Computed values

Q: What does r²SCAN give for Sr3Zn2Ge4 (C2/m)?
A: The energy above hull is 0.0 meV/atom, the cohesive energy is 3.27 eV/atom, the states at Fermi level is 0.19 per eV per atom, the unenhanced Sommerfeld coefficient is 3.96 mJ/(mol K²) and the density is 5.14 g/cm³.

Task: estimate the r²SCAN result for La2Pt4AgGe3 (P-4m2, No. 115).
Answer: energy above hull 53 meV/atom, cohesive energy 5.42 eV/atom, states at Fermi level 0.44 per eV per atom, unenhanced Sommerfeld coefficient 10.3 mJ/(mol K²), density 11.57 g/cm³ and formation energy with spin-orbit coupling -0.887 eV/atom